DFT results

[PET-MAD-S 1.6 (machine-learned potential)] Hf₃SiO₈ (space group No. 25): volume of the unit cell (Z = 1) = 129.9 Å³
[GFN1-xTB (tight binding)] SiSn (space group Pm-3m): volume of the unit cell (2 atoms) = 34.41 Å³
[DFT (PBEsol)] Ta5W (space group P4/mmm): volume of the unit cell (Z = 1) = 103.6 Å³, volume per atom = 17.27 Å³
[PET-OMAD-S (machine-learned potential)] KNaIn₂IBr₃ (space group No. 6): volume of the unit cell = 274.1 Å³, number of atoms in the cell = 8
[optB86b-vdW] alpha-diarsenic tritelluride (space group No. 12): volume of the unit cell = 571.8 Å³, number of atoms in the cell = 20
[r2SCAN meta-GGA] molybdenum iron boride (space group No. 55): volume of the unit cell = 211.6 Å³, number of formula units Z = 4
[rMS-RPBEl] Ti6Al2P (space group P-62m): volume of the unit cell = 147.4 Å³, number of formula units Z = 1, volume per atom = 16.38 Å³
[r²SCAN+rVV10] Na-Zn-Bi compound NaZnBi (space group No. 129): volume of the unit cell (6 atoms) = 151.6 Å³, volume per atom = 25.27 Å³
[DFT (PBEsol)] full-Heusler Ru₂VSi: volume of the unit cell = 202.4 Å³, number of formula units Z = 4
[DFT (PBEsol)] InGaScAlS₆ (space group No. 146): volume of the unit cell (hexagonal axes) = 582.1 Å³, number of atoms in the cell = 30, volume per atom = 19.40 Å³
[r²SCAN+D3(BJ)] TiAs₂O₆F₂ (space group No. 164): volume of the unit cell (Z = 1) = 151.9 Å³
[MACE-MPA-0 (machine-learned potential)] Hf3TiO8 (space group Amm2): volume of the unit cell = 264.5 Å³, number of formula units Z = 2
[MACE-MPA-0 (machine-learned potential)] barium tin titanium oxide Ba₂SnTiO₆ (space group No. 225): volume of the unit cell (40 atoms) = 550.7 Å³
[HSE06 hybrid DFT] GaBNSb (space group No. 26): volume of the unit cell (8 atoms) = 138.3 Å³
[r2SCAN meta-GGA] Mg-Sc-Ga compound MgScGa (space group No. 194): volume of the unit cell (6 atoms) = 115.1 Å³
[DFT (PBEsol)] Ga₄TeSeS₂ (space group No. 38): volume of the unit cell = 709.5 Å³, number of atoms in the cell = 32